Simulation summary

formula & space group & functional & result \\
\hline
monoclinic Y$_{5}$TeSe$_{4}$ & #12 & r2SCAN+rVV10 & electronic density of states N(E$_{F}$) with SO coupling 0.48 per eV per atom \\
tetragonal Sr$_{5}$Pt$_{2}$Ag & #140 & DFT (r2SCAN) & electronic density of states N(E$_{F}$) with SO coupling 0.63 per eV per atom \\
monoclinic Ta$_{2}$Cr$_{4}$Al$_{3}$C$_{3}$ & #15 & DFT (r2SCAN) & electronic density of states N(E$_{F}$) with SO coupling 0.28 per eV per atom; cohesive energy including spin-orbit coupling 5.52 eV per atom \\
LaCoHf2N4 & Cmcm & DFT (r2SCAN) & electronic density of states N(E$_{F}$) with SO coupling 0.23 per eV per atom; cohesive energy including spin-orbit coupling 6.47 eV per atom \\
Ba2Pd6InSb & R-3m & DFT (r2SCAN) & electronic density of states N(E$_{F}$) with SO coupling 0.22 per eV per atom \\
hexagonal V$_{6}$Sn$_{2}$C & #189 & DFT (r2SCAN) & electronic density of states N(E$_{F}$) with SO coupling 0.44 per eV per atom \\
cubic Y$_{4}$PtZn & #216 & DFT (r2SCAN) & electronic density of states N(E$_{F}$) with SO coupling 0.78 per eV per atom; cohesive energy including spin-orbit coupling 4.43 eV per atom \\
Gd5Sn3O & I4/mcm & DFT (r2SCAN) & electronic density of states N(E$_{F}$) with SO coupling 0.34 per eV per atom \\
monoclinic Ac$_{3}$Cu$_{2}$RuO$_{9}$ & #12 & DFT (r2SCAN) & electronic density of states N(E$_{F}$) with SO coupling 0.17 per eV per atom \\
tetragonal BaRu$_{2}$Sn$_{2}$B & #123 & DFT (r2SCAN) & electronic density of states N(E$_{F}$) with SO coupling 0.33 per eV per atom \\
TaTeSe & P21/m & r2SCAN+rVV10 & electronic density of states N(E$_{F}$) with SO coupling 0.52 per eV per atom \\
orthorhombic Sc$_{8}$FeSn$_{2}$ & #71 & DFT (r2SCAN) & electronic density of states N(E$_{F}$) with SO coupling 0.74 per eV per atom \\